Computed values

Task: estimate the r2SCAN result for La5NiAg2 in Pbam.
Answer: electrons per atom (filled shells, La 5d) 2.3, band centre from the Fermi level (filled shells, La 5d) -1.34 eV, electrons per atom (filled shells, La 4f) 0.1, band centre from the Fermi level (filled shells, La 4f) -1.28 eV, electrons per atom (filled shells, Ni 3d) 8.8 and band centre from the Fermi level (filled shells, Ni 3d) -2.48 eV

Q: What does LDA give for hP12-WB2?
A: The density of states within about 0.4 eV of the Fermi level is 0.266 states/eV per atom.